Calculated properties

At the DFT-r2SCAN level, ordered In0.5Ga0.5P0.5Sb0.5 (space group R3m) (ε_[11-20] = -3%, uniaxial) shows a mean atomic volume of 27.0 A^3/atom.

At the DFT-PBEsol level, silver cadmium lead oxide (Ag2CdPbO4) (space group I-42m) shows a lowest q = 0 optical phonon frequency ν_opt (minus sign if imaginary) of 19.23 cm⁻¹.

At the r2SCAN+U level, silver neptunium fluoride (Ag3NpF8) (space group I4/mmm) shows an average Ag Bader charge of 0.98 e, an average Np Bader charge of 2.89 e and an average F Bader charge of -0.73 e.

According to r2SCAN+U, manganese gold fluoride (MnAuF3) (space group P1) (remark: the magnetic order is undecided) has a magnetic moment per atom of 0.70 μB per atom.

According to DFT-r2SCAN, La2Ag2Si3 (space group Cmcm) has a formation enthalpy of -0.61 eV atom⁻¹.

At the DFT-r2SCAN level, amorphous aluminum boron titanium oxide (B/(Al+B+Ti) = 0.2, Ti/(Al+B+Ti) = 0.08) (remark: a learned potential made the glass) shows a dielectric constant κ (static) of 8.309.

According to HSE06 with spin–orbit coupling, n-type carriers in cubic yttrium oxide has a Seebeck coefficient at 300 K and a carrier concentration of 1e+18 cm⁻³ of -411 uV/K, a Seebeck coefficient at 300 K and a carrier concentration of 1e+19 cm⁻³ of -220 uV/K and a Seebeck coefficient at 300 K and a carrier concentration of 1e+20 cm⁻³ of -72 uV/K.

At the r2SCAN+rVV10 level, Ama2 Sr2GeSe4(010) on Pnma Sr3GeO(100) shows a separation work of 1.29 J/m², a smallest cross-interface atomic separation of 2.50 angstrom and an interface dipole potential of 0.29 eV.

At the DFT-HSE06 level, the (001) surface of γ-TeO2 (space group P212121) (ending in O over Te, from the bulk band edges) shows a surface ionization potential (IP) of 7.79 eV.

According to DFT-r2SCAN, Li2MgSbS4 (space group Imma) has a density of states at the Fermi level with spin-orbit coupling of 0.25 per eV per atom.

According to DFT-PBEsol, Ce2Pt4ZnSn3 (space group P-4m2) (-1.5% biaxial strain in the (110) plane) has a unit-cell parameter a of 4.446 angstrom, a c-axis lattice parameter of 10.58 angstrom, a mass per unit volume of 11.78 g/cc, a mean nearest-neighbor separation of 2.728 angstrom, a d_min(Sn–first shell) of 2.545 angstrom and a maximum first-shell bond length around tin of 2.631 angstrom.

According to GW (G₀W₀@r2SCAN), monoclinic arsenic telluride has a calculated bandgap of 0.75 eV. In experiments on it, the band gap is 1.0 eV (monoclinic, 0 K).

According to DFT-r2SCAN, intermetallic Zn3In5 (space group Cmmm) has an unscreened Drude plasma energy of 9.71 eV, a minimum unscreened plasma energy over polarizations of 9.38 eV, a lowest plasmon energy of 11.27 eV, a quasi-static Q_LSPR (−ε1/ε2) at 633 nm of 2.7, a solar absorptance of an opaque sample of 9 % and a visible transmittance T_vis at a film thickness of 10 nm of 13 %.

According to DFT-r2SCAN, intermetallic Y2FePt9 (space group P4/mmm) has a product of resistivity and electron mean free path along the least favourable axis of 20.2 ×10⁻¹⁶ Ω m² and a degree of transport spin polarisation of 8 %.

According to DFT-r2SCAN, vanadium zinc nitride (V3Zn2N) (space group P4_132) has an average V Bader charge of 0.96 e, an average Zn Bader charge of -0.56 e and an average N Bader charge of -1.75 e.

At the r2SCAN+rVV10 level, SnTe (110) deposited on zinc-blende BN (110) shows a separation work of 0.36 J/m², a smallest cross-interface atomic separation of 3.09 angstrom and an interface dipole potential of -0.16 eV.